compound & symmetry & system & method & result \\
\hline
CaAlTaO5 & C2/c & - & GGA-PBEsol & crystallographic density Dx 5.43 g/cm^3 \\
Ag2 Cu1 O4 P1 & P1 & H interstitial & the study of a defect (r2SCAN, against HSE06's band edges) & formation energy of the defect with the Fermi level at mid-gap, under growth conditions that favour it 1.11 eV \\
Ge2SnTe4 & C2/m & -2.4% biaxial strain in the (001) plane & r²SCAN & V/N 29.7 Å³/atom \\
Hf1 K2 Mn1 Se4 & P2/m & - & r2SCAN+rVV10 & dNN(Hf–Se) 2.68 angstrom; dNN(Mn–Se) 2.71 angstrom; dNN(K–Se) 3.17 angstrom \\
TiVGe & P4/nmm & +2.4% shear strain between [001] and [110] & HSE & density of states N(E) averaged over approximately EF ± 0.2 eV 0.431 states/eV per atom; energy relative to the unstrained structure 2.666 meV atom⁻¹; shear stress τ 2.403 GPa \\
Ba1 O10 Si2 Sr5 & Fmm2 & ε_biax = -2.4% in the (001) plane & GGA-PBEsol & softest optical mode frequency at q = 0 (negative if unstable) 45.26 cm-1; mean electronic dielectric constant ε∞ 3.626; static refractive index n(0) averaged over directions 1.904 \\
C14H12Cl2CuN4S2 & P21 & - & r2SCAN+rVV10 & 1s orbital population per H atom (occupied states) 0.6; normalized first moment of the occupied H 1s projected density of states about the VBM -6.55 eV; 3p orbital population per S atom (occupied states) 3.8; normalized first moment of the occupied S 3p projected density of states about the VBM -3.77 eV; 3p orbital population per Cl atom (occupied states) 5.6; normalized first moment of the occupied Cl 3p projected density of states about the VBM -2.15 eV \\
Au2 Si1 & Fm-3m & - & OFR2 & calculated band-gap energy 0.00 eV \\
B2 Mo1 V2 & P4/mbm & - & r²SCAN & incompressibility 283 GPa \\
InP3 & R-3m & - & r²SCAN & plasma frequency ωp 1.7 eV; vF,rms 0.47 ×10⁶ m/s; spin-summed density of states at the Fermi energy 0.10 per eV per atom; electron–phonon coupling constant λ 0.17; electron-phonon coupling parameter for transport 0.24; phonon energy at 50% of the integrated transport EPC strength λtr 19 meV \\
In1 Pt6 Sn1 & P4/mmm & - & r²SCAN & V/N 16.2 Å³/atom \\
Ge1 P2 Sr2 & P21/c & - & r2SCAN+rVV10 shifted to the HSE06 gap & refractive index n (λ → ∞) 3.15; high-frequency dielectric constant 9.90; refractive index at 589 nm 3.42; long-wavelength birefringence 0.277; Δn(589 nm) 1.730; photon energy at which the direct absorption coefficient reaches 1 μm⁻¹ 1.40 eV \\